DFT results

BaGa4Ge3 [P4/mmm]
functional: r2SCAN+SOC
unit cell volume (8 atoms): 174.6 Å³

BaPtGe2 [Cmcm]
functional: DFT (r2SCAN)
unit cell volume: 375.4 Å³
number of formula units Z: 4
volume per atom: 23.46 Å³

TiGe2O6 [C2]
functional: DFT (LDA)
unit cell volume: 251.7 Å³
number of formula units Z: 2

NbH10C4OS2Cl3 [P1]
functional: r2SCAN+rVV10
unit cell volume: 273.2 Å³
number of atoms in the cell: 21
volume per atom: 13.01 Å³